With r2SCAN, we obtain for Cu as a dilute alloying solute in Re2MnB6 (Cmcm) a copper heat of solution of 1.86 eV, a ΔH_sol(Cu) at saturation of 1.86 eV, a ΔV per Cu atom of 2.7 Å^3 and a solution enthalpy difference (at saturation minus from the element) of 0.00 eV.

Calculations on Cu as a dilute alloying solute in WFeSi (Pnma) with r2SCAN yield a copper heat of solution of 0.44 eV, a ΔH_sol(Cu) at saturation of 0.44 eV, a ΔV per Cu atom of 0.7 Å^3 and a solution enthalpy difference (at saturation minus from the element) of 0.00 eV.

Calculations on Cu as a dilute alloying solute in Ti2CN (Fd-3m) with r2SCAN yield a copper heat of solution of 3.02 eV, a ΔH_sol(Cu) at saturation of 3.02 eV, a ΔV per Cu atom of 9.8 Å^3 and a solution enthalpy difference (at saturation minus from the element) of 0.00 eV.

With r2SCAN, we obtain for Cu as a dilute alloying solute in V3Fe (Fm-3m) a copper heat of solution of 0.45 eV, a ΔH_sol(Cu) at saturation of 0.45 eV, a ΔV per Cu atom of 3.3 Å^3 and a solution enthalpy difference (at saturation minus from the element) of 0.00 eV.